* LaIrPdGe₂ (P4/nmm, No. 129): r2SCAN energy above hull 0.0 meV/atom, cohesive energy 5.47 eV/atom, states at Fermi level 0.53 per eV per atom, unenhanced Sommerfeld coefficient 6.25 mJ/(mol K²), density 10.08 g/cm³, formation energy with spin-orbit coupling -0.886 eV/atom
* GdAsO (Imm2, No. 44): r2SCAN energy above hull 0.0 meV/atom, cohesive energy 5.72 eV/atom, states at Fermi level 0.11 per eV per atom, unenhanced Sommerfeld coefficient 0.78 mJ/(mol K²), density 7.20 g/cm³
* B2 YIn (Pm-3m): r2SCAN energy above hull 17 meV/atom, cohesive energy 3.86 eV/atom, states at Fermi level 0.46 per eV per atom, unenhanced Sommerfeld coefficient 2.18 mJ/(mol K²), density 6.39 g/cm³
* Y₂NiPt₄Ga₃ (P4̄m2, No. 115): r2SCAN energy above hull 59 meV/atom, cohesive energy 5.36 eV/atom, states at Fermi level 0.47 per eV per atom, unenhanced Sommerfeld coefficient 11.1 mJ/(mol K²), density 11.44 g/cm³, formation energy with spin-orbit coupling -0.935 eV/atom